DFT results

PBEsol predicts that Pt3Co2Rh2Ir (Fmmm) has a volume of the conventional unit cell (32 atoms) of 432.0 Å³.
r2SCAN predicts that Ta4NiN3 (P63/mmc) has a volume of the conventional unit cell of 188.3 Å³ and a number of atoms in the cell of 16.
PBE+U predicts that Cr2KF6 (Cm) has a volume of the conventional unit cell of 537.1 Å³, a number of formula units Z of 4 and a volume per atom of 14.92 Å³.
PBEsol gives Be5Cd3S4Se4 (P3m1) a volume of the conventional unit cell of 307.0 Å³, a number of atoms in the cell of 16 and a volume per atom of 19.19 Å³.
r2SCAN predicts that NaCl-type LuN has a volume of the conventional unit cell (8 atoms) of 106.3 Å³ and a volume per atom of 13.29 Å³.
HSE06 gives Al2NP (Pmc21) a volume of the conventional unit cell (8 atoms) of 117.6 Å³.
r²SCAN0 gives Ba9Ca17VO27 (P3m1) a volume of the conventional unit cell of 846.7 Å³ and a number of formula units Z of 1.
r²SCAN+rVV10 predicts that Y2Se3 (Immm) has a volume of the conventional unit cell (10 atoms) of 288.8 Å³.
r2SCAN gives YGaAl2N4 (P-42m) a volume of the conventional unit cell of 99.96 Å³ and a number of formula units Z of 1.
r2SCAN predicts that Al8GdEu3 (R3m) has a volume of the conventional unit cell (hexagonal axes, 36 atoms) of 767.2 Å³.
PBE gives Li4GeCS6 (Cm) a volume of the conventional unit cell (24 atoms) of 489.2 Å³.
PBEsol predicts that CrVBa2O6 (P4/mmm) has a volume of the conventional unit cell (10 atoms) of 119.5 Å³.
r2SCAN predicts that full-Heusler SnHgBa2 has a volume of the conventional unit cell of 602.4 Å³ and a number of formula units Z of 4.
PBEsol gives V3Pd7PH4 (Pmmm) a volume of the conventional unit cell (15 atoms) of 167.6 Å³.
r2SCAN predicts that CuNaS (P63/mmc) has a volume of the conventional unit cell (6 atoms) of 106.1 Å³.
MACE-MPA-0 (machine-learned potential) predicts that AlCo3Mn2 (P-3m1) has a volume of the conventional unit cell (12 atoms) of 141.0 Å³ and a volume per atom of 11.75 Å³.
r2SCAN gives Bi3Pt2Sb (P21) a volume of the conventional unit cell (12 atoms) of 301.8 Å³ and a volume per atom of 25.15 Å³.
LDA gives VMoP2F2 (P-6m2) (remark: doubtful) a volume of the conventional unit cell (6 atoms) of 79.37 Å³.
r2SCAN gives Ru2Bi2O7 (Fd-3m) a volume of the conventional unit cell (Z = 8) of 1091 Å³.
SevenNet-l3i5 (machine-learned potential) predicts that Ag6PNbS8 (P-4m2) has a volume of the conventional unit cell of 490.2 Å³ and a number of atoms in the cell of 16.
SevenNet-0+D3(BJ) (machine-learned potential) gives SnTiBa2O6 (P4/mmm) a volume of the conventional unit cell of 136.3 Å³ and a number of atoms in the cell of 10.
PET-MAD-S 1.6 (machine-learned potential) gives InLiF4 (Cmmm) a volume of the conventional unit cell (Z = 2) of 144.9 Å³.
SG4 predicts that ZrNbCGa (P-3m1) has a volume of the conventional unit cell (8 atoms) of 122.5 Å³.
MACE-MPA-0 (machine-learned potential) gives Al7Zn2 (P-31m) a volume of the conventional unit cell (Z = 1) of 146.6 Å³ and a volume per atom of 16.29 Å³.